Computed values

- CaI4Li4Se (space group I4/mmm, no. 139): DFT (r2SCAN) cell volume 550.6 Å³, number of atoms in the cell 20
- La3Pd4 (space group Cmcm, no. 63): DFT (r2SCAN) unit cell volume 666.1 Å³, number of formula units Z 4
- C5SiSn2 (space group R3m, no. 160): PW91 unit-cell volume (hexagonal axes, Z = 3) 308.5 Å³, volume per atom 12.85 Å³
- InYAl2N4 (space group P3m1): PET-OMAD-S+D3(BJ) (machine-learned potential) unit cell volume (Z = 1) 105.9 Å³, volume per atom 13.23 Å³
- CeInOS2 (space group P4/nmm, no. 129): DFT (r2SCAN) volume of the conventional unit cell 199.4 Å³, number of formula units Z 2
- AsGa2N (space group P-4m2, no. 115): DFT (PBEsol) cell volume (4 atoms) 65.61 Å³
- Ba3Ca2Cl9 (space group I-4m2, no. 119): r2SCAN+rVV10 unit-cell volume (Z = 2) 867.7 Å³
- AlLaSn (space group I4_1md, no. 109): DFT (r2SCAN) cell volume V 324.2 Å³, number of atoms in the cell 12
- IrLiSbSc (space group F-43m, no. 216): vdW-DF3-opt1 unit cell volume 262.2 Å³, number of formula units Z 4, volume per atom 16.39 Å³
- Br5CsIn4 (space group I4, no. 79): r2SCAN+rVV10 conventional cell volume (20 atoms) 742.8 Å³, volume per atom 37.14 Å³
- Ga7PBi6 (space group I-4m2): DFT (PBEsol) cell volume (28 atoms) 835.3 Å³, volume per atom 29.83 Å³
- Te2Th (space group P4/nmm, no. 129): r2SCAN+rVV10 conventional cell volume (Z = 2) 193.7 Å³